- SrCuCrS3 (space group Cmcm, no. 63): DFT (r2SCAN) B/G ratio 1.73, P-wave velocity V_P 5.34 km/s, shear-wave speed c_s 3.05 km/s, average elastic wave velocity v_m 3.39 km/s, Debye characteristic temperature 381 K, κ_min 0.90 W/(m·K)
- Mg3PdZn8 (space group R3m, no. 160): DFT (r2SCAN) (remark: metallic, and in good metals electrons carry most of the heat) B/G ratio 1.73, P-wave velocity V_P 4.97 km/s, shear-wave speed c_s 2.84 km/s, average elastic wave velocity v_m 3.15 km/s, Debye characteristic temperature 378 K, κ_min 0.96 W/(m·K)
- Mg6Ni2In (space group Immm, no. 71): DFT (r2SCAN) (remark: metallic, and in good metals electrons carry most of the heat) B/G ratio 1.96, P-wave velocity V_P 4.77 km/s, shear-wave speed c_s 2.63 km/s, average elastic wave velocity v_m 2.93 km/s, Debye characteristic temperature 327 K, κ_min 0.78 W/(m·K)
- Li3LaSe3 (space group R-3): DFT (r2SCAN) B/G ratio 1.61, P-wave velocity V_P 4.16 km/s, shear-wave speed c_s 2.42 km/s, average elastic wave velocity v_m 2.69 km/s, Debye characteristic temperature 277 K, κ_min 0.60 W/(m·K)
- Pd2PtSb (space group P4/mmm, no. 123): DFT (r2SCAN) (remark: metallic, and in good metals electrons carry most of the heat) B/G ratio 5.12, P-wave velocity V_P 4.06 km/s, shear-wave speed c_s 1.60 km/s, average elastic wave velocity v_m 1.81 km/s, Debye characteristic temperature 212 K, κ_min 0.63 W/(m·K)
- YPdZnIn (space group F-43m, no. 216): DFT (r2SCAN) (remark: metallic, and in good metals electrons carry most of the heat) B/G ratio 3.09, P-wave velocity V_P 4.10 km/s, shear-wave speed c_s 1.95 km/s, average elastic wave velocity v_m 2.19 km/s, Debye characteristic temperature 243 K, κ_min 0.62 W/(m·K)
- CaFe3O5 (space group Cmcm, no. 63): r2SCAN+U B/G ratio 2.12, P-wave velocity V_P 7.48 km/s, shear-wave speed c_s 4.02 km/s, average elastic wave velocity v_m 4.49 km/s, Debye characteristic temperature 607 K, κ_min 1.8 W/(m·K)
- holmium tetraboride (HoB4) (space group P4/mbm, no. 127): DFT (r2SCAN) (remark: metallic, and in good metals electrons carry most of the heat) B/G ratio 1.26, P-wave velocity V_P 7.47 km/s, shear-wave speed c_s 4.64 km/s, average elastic wave velocity v_m 5.11 km/s, Debye characteristic temperature 706 K, κ_min 2.0 W/(m·K)